Simulation summary

Within vdW-DF2, AgCrCuO4 [I-4, #82] is found to have a volume of the unit cell (14 atoms) of 229.0 Å³.
C5H9BCl3CuNO3 [Cc] was studied in r2SCAN+rVV10, where its volume of the unit cell (92 atoms) equals 1011 Å³ and its volume per atom equals 10.99 Å³.
Within GFN1-xTB (tight binding), AlGaInP3 [P3m1, #156] is found to have a volume of the unit cell (Z = 1) of 139.2 Å³ and a volume per atom of 23.21 Å³.
CdIr5La2Pt [Cm, #8] was studied in PET-OMAD-S (machine-learned potential), where its volume of the unit cell equals 344.1 Å³, its number of atoms in the cell equals 18 and its volume per atom equals 19.11 Å³.
C2Y3 [R-3m, #166] was studied in r²SCAN, where its volume of the unit cell (hexagonal axes) equals 322.1 Å³, its number of atoms in the cell equals 15 and its volume per atom equals 21.47 Å³.
Within r²SCAN, alpha-CuInSe2 is found to have a volume of the unit cell (Z = 4) of 393.0 Å³.
Within PET-OMat-S (machine-learned potential), BaSrPbS4 [P21/m] is found to have a volume of the unit cell (Z = 2) of 426.8 Å³.
GeNb3Ta2 [Cmmm, #65] was studied in r²SCAN, where its volume of the unit cell equals 210.0 Å³ and its number of atoms in the cell equals 12.
Within r²SCAN, Li3BN2 [P42/mnm] is found to have a volume of the unit cell of 111.1 Å³ and a number of atoms in the cell of 12.
Within GGA-PBEsol, BiF3 [Pm-3m, #221] is found to have a volume of the unit cell (Z = 1) of 92.12 Å³ and a volume per atom of 23.03 Å³.
Cu2Sb-type Mn2Sb was studied in HSE, where its volume of the unit cell equals 121.8 Å³ and its number of atoms in the cell equals 6.
MoSc2 [P4/nmm, #129] was studied in GGA-PBEsol, where its volume of the unit cell equals 122.5 Å³, its number of atoms in the cell equals 6 and its volume per atom equals 20.41 Å³.